First-principles data

DFT (r2SCAN) run on clinopyroxene ZnSiO3 (C2/c) finished: band gap's slope at 300 K = -0.94 meV/K, band gap's zero point shift = -583 meV, band gap's shift at 300 K = -744 meV, band gap's change from 0 to 300 K = -161 meV, mean electronic permittivity = 3.10
DFT (r2SCAN) run on Cd2SiAs4 (No. 62) finished: band gap's slope at 300 K (by thermal expansion) = -0.04 meV/K, band gap's zero point shift (by thermal expansion) = -3 meV, band gap's shift at 300 K (by thermal expansion) = -11 meV